Calculated properties

Compound  Space group  System  experimental value  Functional  Remark  Result
Ba6Sr8Ir  R-3  -  -  r2SCAN  -  ρ 3.33 g/cc
Sc₆WO₁₂  R3̄, #148  -  -  r2SCAN  -  ρ 4.98 g/cc; decomposition energy (negative if stable) -10 meV atom⁻¹; cohesive energy (E_coh) 7.05 eV per atom
Ac₅Rh₂O₁₂  C2/m, #12  -  -  r2SCAN  -  ρ 8.06 g/cc; decomposition energy (negative if stable) -15 meV atom⁻¹; cohesive energy (E_coh) 6.04 eV per atom
non-crystalline 85Al₂O₃-15Nb₂O₅ (mol%)  -  -  -  r²SCAN+rVV10  a learned potential made the glass  mass density 3.622 g/cc; elastic modulus 159.435 GPa; mean cationic coordination number ⟨CN⟩ 4.886; bond length (mean) 1.852 Å; formation energy -3.151 eV per atom
HfMnSn₂  Cmmm, #65  -  -  r2SCAN  -  ρ 9.65 g/cc; decomposition energy (negative if stable) 24 meV atom⁻¹; cohesive energy (E_coh) 4.23 eV per atom; electronic DOS g(EF) 0.45 per eV per atom
Sr2Pd4GeSb3  P-4m2  -  -  r2SCAN  -  ρ 7.66 g/cc
RbK₃Mg₂Sb₂  P4mm, #99  -  -  r2SCAN  -  ρ 2.44 g/cc; decomposition energy (negative if stable) 40 meV atom⁻¹; cohesive energy (E_coh) 2.00 eV per atom; electronic DOS g(EF) 0.19 per eV per atom
Sc₂S  P6₃/mmc, #194  -  -  r2SCAN  -  ρ 3.26 g/cc; decomposition energy (negative if stable) 70 meV atom⁻¹; cohesive energy (E_coh) 5.02 eV per atom; electronic DOS g(EF) 0.67 per eV per atom
epsilon-FeSi  P213  +1% biaxial strain in the (001) plane  unstrained FeSi (cubic, P213): density = 6.21 g/cm³  r2SCAN  -  ρ 6.436 g/cc; average nearest-neighbor distance 2.264 Å; shortest Fe–neighbor distance in the first coordination shell 2.264 Å; maximum distance from Fe to its first-shell neighbors 2.721 Å; (001) out-of-plane strain -0.624 %
amorphous Sn65Ge22Zn13 oxide  -  -  -  r²SCAN+rVV10  a learned potential made the glass  mass density 5.90 g/cc
Ra3Er2O5Cl2  I4/mmm  -  -  r2SCAN  -  ρ 7.74 g/cc; decomposition energy (negative if stable) -14 meV atom⁻¹
PtCd₇  Fm3̄m, #225  -  -  r2SCAN  doubtful  ρ 10.30 g/cc
AgMgInF6  P42nm  -  -  r2SCAN  -  ρ 4.80 g/cc
AsS₂  P3̄m1, #164  -  -  rev-vdW-DF2  -  ρ 3.80 g/cc; decomposition energy (negative if stable) 124 meV atom⁻¹; electronic DOS g(EF) 0.47 per eV per atom
CdHgS₂  P2₁, #4  -  -  HSE06  -  ρ 6.083 g/cc; average nearest-neighbor distance 2.551 Å; unit cell dimension a 7.241 Å; unit cell dimension b 6.809 Å; cell length c 8.353 Å; conventional unit-cell parameter β 90.01 degrees
Ir₅PtBeZnAl₄  Imm2, #44  -  -  r2SCAN  -  ρ 14.13 g/cc; decomposition energy (negative if stable) 49 meV atom⁻¹; cohesive energy (E_coh) 5.95 eV per atom; electronic DOS g(EF) 0.13 per eV per atom
Sc₈Ti₁₀N₂₁  C2/m, #12  -  -  r2SCAN  -  ρ 4.40 g/cc; decomposition energy (negative if stable) 48 meV atom⁻¹; cohesive energy (E_coh) 6.47 eV per atom; electronic DOS g(EF) 0.10 per eV per atom
HfZr4C4  C2/m  -  -  r2SCAN  -  ρ 7.55 g/cc; decomposition energy (negative if stable) 6 meV atom⁻¹; cohesive energy (E_coh) 7.59 eV per atom; electronic DOS g(EF) 0.25 per eV per atom
Ge6Si6TeS23  P1  -  -  r²SCANh  -  ρ 2.86 g/cc
La2SiO4  P21  -  -  r2SCAN  -  ρ 5.45 g/cc; decomposition energy (negative if stable) 154 meV atom⁻¹; cohesive energy (E_coh) 6.65 eV per atom; electronic DOS g(EF) 0.10 per eV per atom
Ba6In2O8(O2)  I4/m  -  -  r2SCAN  -  ρ 5.86 g/cc; decomposition energy (negative if stable) 19 meV atom⁻¹; cohesive energy (E_coh) 4.94 eV per atom
Hf₅W₄  P3̄m1, #164  -  -  PBEsol  -  ρ 16.31 g/cc; average nearest-neighbor distance 2.700 Å; unit cell dimension a 4.732 Å; cell length c 8.547 Å; average Hf-site bond length (8 nearest neighbors) 2.918 Å
PrCo₄B₄  P4₂/n, #86  -  -  r2SCAN  -  ρ 7.41 g/cc
C₄₀H₂₄F₄N₂O₈Ru₂  P1̄, #2  -  -  r²SCAN+rVV10  -  ρ 1.64 g/cc